Calculated properties

We ran DFT (r2SCAN) on substitutional Ca on the Rh site in tetragonal Ti2Rh (I4/mmm) (20% Ca) and found that its unit cell dimension a is 3.130 angstrom, its lattice parameter c is 9.879 angstrom, its mean dopant-site bond length (CN = 8) is 2.826 angstrom and its relative change in volume per atom is 6.118 %.
We ran DFT (r2SCAN) on monoclinic ordered Hf0.25Zr0.25Ti0.5Si2 (Pm) (-0.8% biaxial strain in the (100) plane) and found that its unit cell dimension a is 7.249 angstrom, its b-axis lattice constant is 3.580 angstrom, its lattice parameter c is 7.264 angstrom, its density is 5.361 g/cm³, its mean NN distance is 2.516 angstrom and its minimum first-shell distance around Zr is 2.681 angstrom.
We ran hybrid DFT (HSE06) on tetragonal CuCd2GaTe4 (I-42m) and found that its unit cell dimension a is 6.290 angstrom, its lattice parameter c is 12.69 angstrom, its density is 5.746 g/cm³ and its mean NN distance is 2.686 angstrom.
We ran hybrid DFT (HSE06) on trigonal ordered Cd0.375Zn0.625S0.5Se0.5 (P3m1) (at 2 GPa) and found that its unit cell dimension a is 3.994 angstrom, its lattice parameter c is 26.48 angstrom, its density is 5.032 g/cm³, its mean NN distance is 2.422 angstrom, its minimum first-shell distance around Zn is 2.318 angstrom and its longest Zn bond length in the first coordination shell is 2.447 angstrom.
When FePb2 (Fmmm) is calculated with DFT (PBEsol), the unit cell dimension a is 5.453 angstrom, the b-axis lattice constant is 9.611 angstrom, the lattice parameter c is 9.660 angstrom, the density is 12.34 g/cm³ and the mean NN distance is 2.836 angstrom.
We ran DFT (r2SCAN) on orthorhombic PdNiCuSn (Pmmm) and found that its unit cell dimension a is 3.764 angstrom, its b-axis lattice constant is 3.777 angstrom, its lattice parameter c is 3.989 angstrom, its density is 10.17 g/cm³ and its mean NN distance is 2.666 angstrom.
When tetragonal SrHfIr2Al (I-4m2) is calculated with DFT (r2SCAN), the unit cell dimension a is 4.272 angstrom, the lattice parameter c is 11.37 angstrom, the density is 10.84 g/cm³ and the mean NN distance is 2.760 angstrom.
When monoclinic KBaB5O9 (P21/c) is calculated with HSE06+D3, the unit cell dimension a is 6.654 angstrom, the b-axis lattice constant is 14.404 angstrom, the lattice parameter c is 8.361 angstrom and the ∠(a, c) is 104.84 deg.